First-principles data

Ca2V3O8 (C2/m) | derived from Berry phases for the Born charges (r2SCAN+U) | largest principal Born charge of V: 7.96 e